With r²SCAN-L, we obtain for RuAl₂ in P4/mmm a conventional cell volume (Z = 1) of 50.19 Å³. With HISS, we obtain for SrCaYO₃ in C2/m a unit cell volume (24 atoms) of 351.0 Å³. Calculations on RbCu₄PoS₂ in P4/mmm with r2SCAN yield a cell volume of 160.9 Å³ and a number of atoms in the cell of 8. With PBEsol, we obtain for ScO₂ in C2/m a cell volume (Z = 4) of 124.6 Å³. Calculations on Ba2SrCa in P2/m with r2SCAN yield a unit cell volume (4 atoms) of 229.8 Å³. With LDA, we obtain for IrGe₂ in Fm3̄m a unit cell volume (12 atoms) of 204.3 Å³ and a volume per atom of 17.02 Å³. With GAM, we obtain for ScCu₂Au₂Sn in Imm2 a conventional cell volume of 218.7 Å³ and a number of formula units Z of 2. With SevenNet-l3i5 (machine-learned potential), we obtain for Nb₄BPSe₂ in P3̄m1 (remark: doubtful: it relaxed to a cell whose proportions differ from the given one's by over 8%) a unit cell volume of 132.9 Å³, a number of formula units Z of 1 and a volume per atom of 16.61 Å³. With BEEF-vdW, we obtain for hexagonal LuMnO₃ in P6₃cm a unit cell volume (30 atoms) of 370.8 Å³. With MACE-MPA-0 (machine-learned potential), we obtain for NiAg₂Cu₂Ir₂ in Cm a volume of the conventional unit cell of 199.4 Å³, a number of formula units Z of 2 and a volume per atom of 14.25 Å³. With r2SCAN, we obtain for Bi₂MgS₄ in C2/m a unit-cell volume of 369.5 Å³, a number of formula units Z of 2 and a volume per atom of 26.39 Å³. Calculations on Tm₂NiGe₃ in Fmmm with PBE yield a unit-cell volume of 925.0 Å³, a number of atoms in the cell of 48 and a volume per atom of 19.27 Å³. With PBEsol, we obtain for Ba2CoCuO6 in P-3m1 (remark: doubtful) a unit cell volume (10 atoms) of 131.9 Å³ and a volume per atom of 13.19 Å³. Calculations on YAuSnS₃ in Cmcm with PET-OMat-S (machine-learned potential) yield a volume of the conventional unit cell of 600.0 Å³, a number of atoms in the cell of 24 and a volume per atom of 25.00 Å³. With LDA, we obtain for Cu₂B₂SSe₃ in C2 a unit cell volume of 248.9 Å³ and a number of formula units Z of 2. With PBEsol, we obtain for NbCo₂Al₆ in Fmmm a volume of the conventional unit cell of 505.6 Å³ and a number of atoms in the cell of 36. With GFN1-xTB (tight binding), we obtain for zinc-blende SiGe in F4̄3m a unit cell volume of 185.1 Å³, a number of formula units Z of 4 and a volume per atom of 23.14 Å³. With PET-OMat-S (machine-learned potential), we obtain for CaZn2SiAs in I4mm a unit-cell volume (Z = 2) of 197.6 Å³. Calculations on CsBiF4 in R-3m with SevenNet-l3i5 (machine-learned potential) yield a cell volume V (hexagonal axes) of 366.4 Å³ and a number of atoms in the cell of 18. Calculations on KNa2CaH5 in Immm with PBEsol yield a volume of the unit cell of 303.5 Å³ and a number of atoms in the cell of 18. Calculations on CaCoNiGe2 in I-4m2 with PBEsol yield a unit cell volume (Z = 2) of 158.6 Å³ and a volume per atom of 15.86 Å³. Calculations on ZnSc2O4 in R3m with MACE-MPA-0 (machine-learned potential) yield a cell volume (hexagonal axes) of 513.4 Å³ and a number of formula units Z of 6. Calculations on TiVC₂ in R3m with r²SCAN+rVV10 yield a unit-cell volume (hexagonal axes, Z = 3) of 116.1 Å³. With PBEsol, we obtain for Rh₂CuNiAl₂ in Cmmm a unit cell volume of 363.5 Å³ and a number of formula units Z of 4.